Computed values

Cu₂Au₆Sn (C2/m); r2SCAN; B_0 109 GPa
Lu₅Au₂Te₂ (Cmce); r²SCAN+rVV10; unscreened intraband plasma energy 1.61 eV; lowest unscreened intraband plasma energy over electric-field directions 0.92 eV; ħω of the lowest plasmon 14.97 eV; percentage of solar radiation absorbed by an opaque slab 53 %; fraction of daylight transmitted by a 10-nm-thick film 36 %; hyperbolic bandwidth 0.00 eV
α-Al₂O₃ (R3̄c), Mg substituting for Al paired with Cu in an interstitial position; HSE06 (remark: the host may rearrange around Mg_Al–Cu_i(-2); Mg_Al–Cu_i can rearrange into a lower defect); metastable (−1/−2) double acceptor level above the valence band 7.21 eV; metastable (−1/−2) double acceptor level below the conduction band 0.89 eV
SrGe₂S₅ (Fd3̄m); HSE06; optical dielectric constant 4.69; index of refraction (n) 2.17; Δn 0.000; reflectivity below the band gap 0.136; α_el 26.0 Å³ per formula unit
C₄H₈Cl₄O₂Te (Cmcm); r²SCAN+rVV10; electron density-of-states effective mass 3.2 m_e; effective conduction band density of states (300 K) 1.4e+20 cm^-3; spacing of the two lowest CBs 0.26 eV; valence-band hole effective mass 2.1 m_e; valence band DOS mass 4.4 m_e; N_v at 300 K 2.4e+20 cm^-3
K2CaMgP2 (P-4m2); TASK; electron band mass 0.32 m_e
ordered NbSe₀.₅S₀.₅ (Pmm2), 1 + 1 superlattice; r2SCAN; DOS near E_F (about ±0.4 eV) 0.574 states/eV per atom
Nb₆Pt₃CuNi₂ (C2/m); PBEsol; DOS near E_F (about ±0.4 eV) 0.690 states/eV per atom; modulus of rigidity (Hill average) 88.34 GPa; modulus of elasticity (Hill average) 234.6 GPa; ω_max(Γ) of the simulation cell 268.8 cm⁻¹; energy of mixing ΔE_mix (reference states: Nb₂PtNi and Nb₂PtCu, both in space group P4/mmm) -2.358 meV per atom; VRH Poisson's ratio 0.328